Simulation summary

1. melt-quenched amorphous Pb0.46Ga0.4Te0.14O1.34: r²SCAN+rVV10 (remark: a learned potential made the glass) optical relative permittivity ε_opt 4.31, static dielectric constant 17.8
2. amorphous B48Al29P14Si9 oxide: r²SCAN+rVV10 (remark: a learned potential made the glass) optical relative permittivity ε_opt 2.24, static dielectric constant 4.55
3. melt-quenched amorphous As13S31Se56: r²SCAN+rVV10 (remark: a learned potential made the glass) optical relative permittivity ε_opt 6.66, static dielectric constant 8.13
4. melt-quenched amorphous Si0.94P0.06O2.03: r²SCAN+rVV10 (remark: a learned potential made the glass) optical relative permittivity ε_opt 2.16, static dielectric constant 3.95
5. amorphous Al44B31Ca17Si8 oxide: r²SCAN+rVV10 (remark: a learned potential made the glass) optical relative permittivity ε_opt 2.55, static dielectric constant 7.19
6. melt-quenched amorphous Ta0.31Te0.69O2.155: r²SCAN+rVV10 (remark: a learned potential made the glass) optical relative permittivity ε_opt 4.56, static dielectric constant 25.0
7. melt-quenched amorphous Hf0.6Al0.4OxNy (N/(N+O) = 0.41): r²SCAN+rVV10 (remark: a learned potential made the glass) optical relative permittivity ε_opt 4.86, static dielectric constant 18.4
8. melt-quenched amorphous As5Ge26Se25Te44: r²SCAN+rVV10 (remark: a learned potential made the glass) optical relative permittivity ε_opt 12.0, static dielectric constant 20.1
9. amorphous Ta40Hf28Al16Zr16 oxide: r²SCAN+rVV10 (remark: a learned potential made the glass) optical relative permittivity ε_opt 4.13, static dielectric constant 17.4
10. melt-quenched amorphous In0.55Sn0.45O1.725: r²SCAN+rVV10 (remark: a learned potential made the glass) optical relative permittivity ε_opt 4.35, static dielectric constant 16.3
11. melt-quenched amorphous Zr0.65Ta0.35O2.175: r²SCAN+rVV10 (remark: a learned potential made the glass) optical relative permittivity ε_opt 4.61, static dielectric constant 22.4
12. melt-quenched amorphous Ge23Sb18Se59: r²SCAN+rVV10 (remark: a learned potential made the glass) optical relative permittivity ε_opt 9.38, static dielectric constant 20.2